| Formula | Space group | Theory | Result |
|---|---|---|---|
| Cs3Rb2CuSb2 | R-3m | SevenNet-l3i5 (machine-learned potential) | conventional cell volume (hexagonal axes, Z = 3) 1067 Å³; volume per atom 44.44 Å³ |
| monoclinic ScAlB2N4 | Pm | DFT (PBEsol) | conventional cell volume 67.99 Å³; number of formula units Z 1; volume per atom 8.499 Å³ |
| 3C-silicon carbide | F-43m | rev-vdW-DF2 | unit cell volume 83.72 Å³; number of formula units Z 4; volume per atom 10.47 Å³ |
| hexagonal Y6CoBi2 | P-62m | DFT (PBEsol) | cell volume (9 atoms) 239.7 Å³ |
| BaYZn3Ag | Cc | DFT (PBEsol) | unit cell volume (24 atoms) 557.0 Å³; volume per atom 23.21 Å³ |
| hexagonal Tl2Ag2SeTe | P-6m2 | HSE06 hybrid DFT | unit-cell volume 173.9 Å³; number of formula units Z 1 |
| trigonal NiCuAl | P3m1 | r2SCAN meta-GGA | volume of the conventional unit cell (6 atoms) 70.20 Å³ |
| tetragonal ScRhCu2 | P4/mmm | DFT-LDA | unit cell volume 53.20 Å³; number of atoms in the cell 4 |
| triclinic P8Se11O | P1 | MACE-MPA-0+D3(BJ) (machine-learned potential) | cell volume V 492.1 Å³; number of atoms in the cell 20; volume per atom 24.61 Å³ |
| HfAg2 | I4/mmm | r2SCAN meta-GGA | unit cell volume 110.5 Å³; number of atoms in the cell 6 |
| hexagonal YMn6Sn4Ge2 | P6/mmm | DFT (PBE) | unit-cell volume (Z = 1) 215.8 Å³ |
| tetragonal Y2CuZn4Ga3 | P-4m2 | PET-OMat-S (machine-learned potential) | unit cell volume 180.9 Å³; number of formula units Z 1 |
| Na2Mn(SO4)2·2H2O | P21/c | r2SCAN+U | cell volume V 394.1 Å³; number of atoms in the cell 38 |
| monoclinic InAu7O4 | C2/m | DFT (PBE) | unit cell volume (Z = 2) 462.7 Å³; volume per atom 19.28 Å³ |
| L12 Ag3Mg | Pm-3m | vdW-DF3-opt1 | volume of the unit cell (Z = 1) 68.69 Å³ |
| tetragonal copper aluminate (CuAl2O4) | I41/amd | r2SCAN+U | conventional cell volume 261.5 Å³; number of formula units Z 4 |